m = 4 monophosphate tungsten bronze W$_{2}$O$_{4}$(PO$_{4}$) | r2SCAN+U | total magnetic moment: 1.00 μB/formula unit
NaAgAl$_{2}$S$_{4}$ (space group #7) | GGA-PBE | total spin moment: 0.00 μB per formula unit
LiCuTe (space group #216) | r²SCAN | magnetic moment: 0.00 μB/formula unit
strontium selenite (SrSeO$_{3}$) (space group #11) | r²SCAN | net moment: 0.00 μB/formula unit
Li$_{4}$SrAs$_{2}$ (space group #166) | GGA-PBE | magnetic moment: 0.00 μB per formula unit
TlAgCd$_{2}$Se$_{4}$ (space group #82) | r2SCAN+rVV10 | total spin moment: 0.00 μB/formula unit
Ti$_{2}$NbZn (space group #216) | r²SCAN (remark: the magnetic order is undecided) | total magnetic moment: 2.45 μB per formula unit
hexagonal FeInO$_{3}$ (space group #194) | HSEsol | magnetic moment: 0.00 μB per formula unit
La3Ag3Sb4 (space group I-43d) | r2SCAN+rVV10 | magnetic moment: 0.00 μB/formula unit
MgNi$_{2}$O$_{4}$ (space group #141) | r2SCAN+U | total magnetic moment: 2.00 μB/formula unit
Tl$_{2}$PtS$_{2}$ (space group #157) | r2SCAN+rVV10 | magnetic moment: 0.00 μB/formula unit
Al$_{3}$Si$_{5}$As$_{3}$ (space group #160) | r²SCAN | net magnetic moment: 0.00 μB per formula unit
FeCoIr2 (space group Pmm2) | r²SCAN | total spin moment per formula unit: 0.00 μB
BaAg$_{2}$NpBr$_{8}$ (space group #2) | r2SCAN+U | magnetic moment: 3.0 μB/formula unit
Ge$_{3}$P$_{4}$ (space group #215) | HSE | magnetic moment per formula unit: 0.00 μB
K$_{3}$MnNiO$_{4}$ (space group #63) | PBE+U (remark: another spin order may be lower) | total magnetic moment: 4.00 μB per formula unit
CdZnVO$_{4}$ (space group #95) | r²SCAN (remark: another spin order may be lower) | total magnetic moment: 1.00 μB/formula unit
MnPdPtO$_{6}$ (space group #162) | HSE (remark: not the ground state) | magnetic moment per formula unit: 3.00 μB
YMn2Al2C (space group P4/mmm) | GGA-PBEsol (remark: other calculations of this phase find no net moment) | total magnetic moment: 1.79 μB/formula unit
Gd$_{2}$GaAl$_{2}$ (space group #43) | PBE+U (remark: another spin order may be lower) | total magnetic moment per formula unit: 15.27 μB
Fe$_{4}$Co$_{2}$PtNi (space group #12) | GGA-PBE (remark: another spin order may be lower) | total magnetic moment: 14.78 μB/formula unit
TaVN$_{2}$ (space group #123) | revTPSS (remark: another spin order may be lower) | total magnetic moment: 1.35 μB/formula unit
In$_{8}$Ga$_{24}$P$_{31}$N (space group #1) | r2SCANh | net magnetic moment per f.u.: 0.00 μ_B
Ni8Mg (space group I4/mmm) | SCAN+rVV10 | magnetic moment per formula unit: 4.84 μB
Pd8InTe2 (space group P4mm) | r²SCAN | total spin moment per formula unit: 0.00 μB
RuPSe (space group P21/c) | r2SCAN+rVV10 | magnetic moment: 0.00 μB/formula unit
ZrFe$_{3}$ (space group #194) | r²SCAN | net magnetic moment per f.u.: 6.0 μ_B
CaTh$_{2}$S$_{3}$ (space group #139) | r2SCAN+rVV10 | total magnetization: 0.00 μB per formula unit
RuCoCu$_{2}$Al$_{5}$ (space group #44) | r²SCAN (remark: another spin order may be lower) | magnetic moment per formula unit: 1.86 μB
Co$_{5}$Cu$_{4}$ (space group #139) | rSCAN (remark: another spin order may be lower) | net magnetic moment: 9.30 μB per formula unit
LaYPdTe$_{2}$S (space group #63) | r²SCAN | total spin moment: 0.00 μB/formula unit
TaNbMo$_{2}$Co$_{12}$ (space group #187) | GGA-PBE (remark: another spin order may be lower) | net moment: 4.01 μB/formula unit